First-principles data

## Ti2C (space group Pbcn)
r2SCAN results
unscreened free-electron (Drude) plasma energy: 2.50 eV
smallest eigenvalue of the unscreened plasma frequency tensor: 1.98 eV
lowest plasmon frequency: 19.00 eV
solar-weighted absorptance of an optically thick sample: 49 %
light transmittance τv of a 10 nm layer: 33 %
width of the hyperbolic frequency range: 0.00 eV